* titanium mercury hydride Ti2HgH (space group P4/nmm): r²SCAN net magnetic moment per f.u. 0.00 μ_B